First-principles data

rhombohedral PuScO4 [R-3m] by r2SCAN => formation energy per atom -3.4 eV/atom
YVNi2Sn2 [Pmn21] by r2SCAN shifted to the HSE06 gap => RI (long-wavelength limit) 4.97, ion-clamped dielectric constant 24.7, index of refraction at 589 nm 3.87, optical birefringence (λ → ∞) 0.041, optical anisotropy Δn (589 nm) 0.143, threshold energy for direct absorption of 1 per micrometer 0.91 eV
W2NbC2Si [Amm2] by PBEsol => calculated band gap 0.0 eV
SrGa2Ge2O8 [P21/c], N on O's site, site 4e at 0.26 0.63 0.0 by r2SCAN with HSE06 band edges (remark: further charges may be stable) => E_c − ε(3+/2+) 4.17 eV, ε(2+/+) − E_v 1.23 eV, E_c − ε(2+/+) 3.92 eV, ε(+/0) − E_v 1.27 eV, E_c − ε(+/0) 3.87 eV
monoclinic Ba4O3F2 [C2/m], free holes by HSE06 + SOC (remark: The holes are so heavy that they may hop rather than move in bands, which the calculation assumes) => thermopower at 600 K for a doping level of 1e+18 cm⁻³ 762 uV/K, thermopower at 600 K for a doping level of 1e+19 cm⁻³ 563 uV/K, thermopower at 600 K for a doping level of 1e+20 cm⁻³ 364 uV/K, thermopower at 600 K for a doping level of 1e+21 cm⁻³ 162 uV/K
tetragonal ordered Ge0.5Si0.5S2 [I-4] by r2SCAN => largest electro-optic tensor element r_ij 4.34 pm/V, largest EO figure of merit n³r 50.7 pm/V, maximum n³r/ε with ε along the applied field 6.72 pm/V
orthorhombic PdNbSi [Pnma] by r2SCAN => phonon energy at which the cumulative resistivity at 77 K reaches 50% of its total 15 meV
PdCu4Ga [P-3m1] by r2SCAN => reflectivity at 450 nm 50 %, reflectivity at 550 nm 64 %, reflectivity at 633 nm 72 %, reflectivity at 650 nm 74 %
monoclinic Al3Au2AgO6 [C2/m] by the study of doping limits (r2SCAN, against HSE06's band edges) => E_pin(p-type) − E_VBM -2.26 eV, n-type dopability limit below the conduction-band minimum (CBM) 1.06 eV
alpha-barium hexafluorozirconate, free holes by r2SCAN + SOC (remark: The holes are so heavy that they may hop rather than move in bands, which the calculation assumes) => thermopower at 300 K for a doping level of 1e+18 cm⁻³ 766 uV/K, thermopower at 300 K for a doping level of 1e+19 cm⁻³ 567 uV/K, thermopower at 300 K for a doping level of 1e+20 cm⁻³ 370 uV/K, thermopower at 300 K for a doping level of 1e+21 cm⁻³ 177 uV/K
SnO2-terminated BaSnO3(001) (cubic perovskite structure) with a Mo(110) overlayer by r2SCAN+rVV10 => interface spacing 1.27 angstrom
tetragonal CdCaF4 [P4/mmm] by r2SCAN => m_h (∥ ab) 1.6 m_e, hole effective mass along the c axis 8.8 m_e
P-6m2 NbN(10-10) on P-421c Pd4S(110) by r2SCAN+rVV10 => ideal work of separation (W_sep) 2.20 J m-2, minimum interfacial distance 2.07 angstrom, contact potential difference Φ(NbN) − Φ(Pd4S) 0.804 eV
orthorhombic Sc3LaSi3 [Pnma] by r2SCAN => crystal density 4.02 g/cm^3, ΔE vs. competing phases 37 meV/atom, energy of cohesion 5.08 eV/atom, Fermi-level density of states 0.77 per eV per atom
rhombohedral RhCa2Si [R3m] by r2SCAN+rVV10 => worst-axis ρ_0λ 26.7 ×10⁻¹⁶ Ω m²
2D heterostructure SnSe2/HfSe3 by r2SCAN+rVV10 with HSE06 band edges (remark: this method failed a lab check: barrier for holes) => valence band discontinuity ΔE_v (positive if higher in HfSe3) 0.760 eV